| formula | space group | case | functional | ΔE_sub [eV] |
|---|---|---|---|---|
| Ge3Si | R3m | As substituting for Ge (site 4 of 12), 1 in 36 | r2SCAN meta-GGA | 0.74 |